| compound | space group | system | functional | peak figure of merit with holes at 900 K for the lattice scaled from 300 K |
|---|---|---|---|---|
| Al4SiC4 | Pnma | temperature: 900, bands: hse06, carriers: holes, doping: 19 | derived from AMSET without the carriers' screening of phonons (r2SCAN's bands fitted to HSE06's, with spin-orbit coupling), and from the phonons' Boltzmann equation (r2SCAN+rVV10) | 0.143 |